{"compound": "orthorhombic BaI2", "space_group": "Pnma", "method": "GGA-PBE", "density [g/cc]": 4.92, "atomization energy per atom [eV per atom]": 3.32, "observed": "density = 5.15 g/cm³ (orthorhombic, 298 K), cohesive energy = 244.8 kcal/mol (298 K)"}